DFT results

crystal & space group & theory & remark & result \\
\hline
FeInAl$_2$ & I4/mmm, No. 139 & HSE & doubtful & volume of the unit cell (8 atoms) 134.7 Å³; volume per atom 16.84 Å³ \\
Au$_2$GeS$_3$ & Cc, No. 9 & optB88-vdW & - & unit cell volume 546.6 Å³; number of atoms in the cell 24; volume per atom 22.77 Å³ \\
Hf$_3$NbSe$_8$ & C2/m, No. 12 & DFT-LDA & - & conventional cell volume (Z = 2) 545.4 Å³; volume per atom 22.73 Å³ \\
BeZnO$_2$ & I$\bar{4}$2d, No. 122 & r²SCAN & - & unit cell volume (16 atoms) 144.2 Å³ \\
PbOs$_2$O$_6$ & R32, No. 155 & r²SCAN & - & unit-cell volume (hexagonal axes) 344.0 Å³; number of atoms in the cell 27 \\
InAlPSb & P222$_1$, No. 17 & DFT-LDA & - & conventional cell volume 209.2 Å³; number of formula units Z 2 \\
GdY3O4F4 & Cm & SevenNet-0 (machine-learned potential) & - & cell volume (Z = 2) 328.5 Å³ \\
U$_5$Ru$_6$Ge$_6$ & Im$\bar{3}$m, No. 229 & GGA-PBE & - & unit cell volume 620.5 Å³; number of formula units Z 2 \\
NaAg$_3$Ga$_2$ & P6/mmm, No. 191 & r²SCAN & - & unit-cell volume 117.6 Å³; number of atoms in the cell 6 \\
BiSiTe$_3$ & R$\bar{3}$, No. 148 & r²SCAN+rVV10 & - & cell volume V (hexagonal axes) 1008 Å³; number of atoms in the cell 30 \\
anti-La2O3-type Mg$_3$Sb$_2$ & - & LAK & - & volume of the conventional unit cell (Z = 1) 134.5 Å³ \\
Li$_2$MnIrO$_6$ & C2, No. 5 & r²SCAN+U & - & conventional cell volume 207.2 Å³; number of atoms in the cell 20 \\